Gd2GeI2 (P-3m1) by r2SCAN with spin–orbit coupling → orbital moments (spins along a, Gd) 0.008 μB
ScHfCoSi2 (C2/m) by r2SCAN with spin–orbit coupling → orbital moments (spins along b, Co) 0.027 μB